Within r2SCAN+rVV10, 4H SiC(0001)A/AlGaN2(010) [wurtzite (10-10)], fit 4 is found to have a separation work of 3.92 J/m², a minimum atom–atom distance between film and substrate of 1.79 Å and an interface dipole of -0.304 eV. Within PET-OMAD-S (machine-learned potential), TiNb5Rh4Cu4Al2 (Fmm2) is found to have an E_form of -0.28 eV/atom. SrBiMnFeO6 (R3) was studied in r2SCAN+U, where its bulk elastic modulus equals 155 GPa. the CaCrO4(101) surface (I4_1/amd) (Ca termination above 2 O) was studied in r2SCAN, where its calculated E_gap at the surface equals 2.60 eV. RbNp2S6 (Immm) was studied in r2SCAN+rVV10, where its d_NN(S–S) equals 2.09 Å, its Np–S nearest-neighbor distance equals 2.77 Å and its Rb–S nearest-neighbor distance equals 3.40 Å. CuAl2Se3S (P1) was studied in r2SCAN, where its local magnetic moment on Cu equals 0.32 Bohr magnetons and its local magnetic moment on S equals 0.06 Bohr magnetons. Within HSE06, Sr2Co(OH)6 (P2_1/c) is found to have a calculated electronic band gap of 4.73 eV. MgAlSb (Cm) was studied in r2SCAN+rVV10, where its calculated electronic band gap equals 0.00 eV. LaMnInSe3 (Pnma) was studied in r2SCAN+rVV10, where its magnetic moment per atom equals 0.00 Bohr magnetons per atom. ScHfPt6 (P4/mmm) was studied in r2SCAN, where its elastic shear modulus equals 106 GPa, its Young's modulus equals 276 GPa, its Poisson's ratio ν equals 0.30, its density equals 18.2 g/cm3, its bulk modulus B equals 234 GPa and its Ranganathan–Ostoja-Starzewski anisotropy index equals 0.34. La2Ta3O8S2 (Pnnm) was studied in r2SCAN, where its O 2p orbital occupancy per atom equals 4.8, its DOS-weighted average of E − E_VBM over occupied O 2p states equals -5.30 eV, its S 3p orbital occupancy per atom equals 4.6 and its DOS-weighted average of E − E_VBM over occupied S 3p states equals -3.13 eV. Al (pressure: 5 GPa) was studied in SevenNet-0 (machine-learned potential), where its relative enthalpy ΔH vs. the body-centered cubic structure equals -52.96 meV atom⁻¹. BaNpO3 (Pm-3m) was studied in r2SCAN, where its first-stage gravimetric Mg uptake capacity equals 17.3 %. stannite Cu2ZnGeS4 was studied in HSE06 + SOC, where its σ_a/τ (undoped, 900 K) equals 0.00024 ×10¹⁸ per Ω m s and its undoped electrical conductivity over relaxation time along the c axis at 900 K equals 0.00021 ×10¹⁸ per Ω m s. BiIrO4 (P21/c) was studied in r2SCAN, where its DOS(E_F) equals 0.44 per eV per atom. the Ag3InGa3(0001) surface (P6_3/mmc) (4.7 Å thick layer) was studied in SG4, where its workfunction equals 4.25 eV. Y2NiAg3 (Pmm2) was studied in r2SCAN (remark: elastically unstable), where its density equals 7.41 g/cm3. Within r2SCAN+rVV10, F-43m GaP(110) on Pn-3m SiC2N4(110) is found to have a separation work of 0.248 J/m², a minimum atom–atom distance between film and substrate of 1.81 Å and an interface dipole of 0.347 eV. Within r2SCAN, Li3MoO3F3 (R3) (biaxially strained by +1% in the (0001) plane) (remark: without LO-TO splitting) is found to have a highest optical phonon frequency at Γ of 932 cm⁻¹. Within HSE06+BSE, GeF4 (C2/c) is found to have a binding energy E_b of the lowest-energy direct exciton of 3.765 eV, a photon energy of the first optically allowed exciton resonance of 5.288 eV and a refractive index n at 589 nm with electron-hole interaction of 1.440. SrNi4O8 (R-3m) was studied in r2SCAN (remark: doubtful: the gap is so narrow that the bands may be crossed or inverted), where its calculated electronic band gap equals 0.03 eV. Within HSE06, Zr4ZnC2Sb (P-6m2) is found to have an electronic density of states near the Fermi level (within about 0.2 eV) of 0.406 states/eV per atom. Y4AuZn3 (P4/mmm) was studied in r2SCAN, where its lightness (L*) equals 75, its a* (CIELAB colour) equals 1, its b* value equals 2 and its C* equals 2. USbSe4 (C2/m) was studied in r2SCAN+rVV10, where its electric field gradient (EFG) V_zz at antimony nuclei equals 5.92 ×10²¹ V/m², its η of the EFG at Sb equals 0.57, its abs(C_Q) for Sb equals 77.8 MHz and its highest pure quadrupole resonance frequency of antimony equals 22.1 MHz.